Calculated properties

1. Ti2W [No. 63]: OFR2 ΔE_f 0.12 eV atom⁻¹
2. BaV2O5(SeO3) [No. 62]: vdW-DF2 ΔE_f -2.41 eV atom⁻¹
3. Hg3Se2Br2 [No. 12]: r2SCAN, corrected for spin-orbit coupling ΔE_f -0.46 eV atom⁻¹
4. Nd2BiO2 [No. 139]: GGA-PBEsol ΔE_f -2.60 eV atom⁻¹
5. BaCoBr4 [No. 141]: r2SCAN+U+rVV10 ΔE_f -1.55 eV atom⁻¹
6. Sc3MgNi4 [R-3m]: r²SCAN ΔE_f -0.39 eV atom⁻¹
7. Ba2FeGe2O7 [No. 113]: r2SCAN+U ΔE_f -2.42 eV atom⁻¹
8. CaZnBiSb [I4/mmm]: GGA-PBEsol ΔE_f -0.48 eV atom⁻¹
9. Y2FeSi2 [No. 12]: r²SCAN ΔE_f -0.70 eV atom⁻¹
10. BaLaReN4 [No. 11]: r²SCAN ΔE_f -1.10 eV atom⁻¹
11. Mn5Ti3GeO18 [Cm]: r²SCAN ΔE_f -2.39 eV atom⁻¹
12. Fr2RbEuCl6 [No. 166]: r2SCAN+rVV10 ΔE_f -2.34 eV atom⁻¹
13. BaPt2O6 [No. 162]: r²SCAN ΔE_f -1.15 eV atom⁻¹
14. CaPt3Al5 [No. 62]: r²SCAN ΔE_f -1.04 eV atom⁻¹
15. rubidium tetrachlorozincate (Rb2ZnCl4) [No. 139]: vdW-DF-cx ΔE_f -2.06 eV atom⁻¹
16. SrZnIn3 [I4mm]: r²SCAN ΔE_f -0.42 eV atom⁻¹
17. Na2MgPt2O6 [No. 12]: r²SCAN ΔE_f -1.49 eV atom⁻¹
18. uranium tetraboride (UB4) [No. 127]: PBE+D3 ΔE_f -0.52 eV atom⁻¹ [measured: formation enthalpy = -245.6 kJ/mol (tetragonal, 298 K)]
19. Ag2TeI6 [No. 162]: r2SCAN+D3(BJ) ΔE_f -0.44 eV atom⁻¹
20. Ni5PdSi3 [No. 38]: r2SCAN+rVV10 ΔE_f -0.51 eV atom⁻¹
21. CsInVBr6 [P312]: r2SCAN+U+rVV10 ΔE_f -1.30 eV atom⁻¹
22. LiY5Mo2O12 [No. 8]: r2SCAN+U ΔE_f -3.24 eV atom⁻¹
23. niobium disilicide (NbSi2) [No. 63]: PET-OMat-S (machine-learned potential) ΔE_f -0.42 eV atom⁻¹ [measured: NbSi2 (P6222): formation enthalpy = -32.1 kcal/mol, or -0.464 eV/atom (298 K)]
24. NaInBr2 [No. 141]: HSE06+D3 ΔE_f -1.16 eV atom⁻¹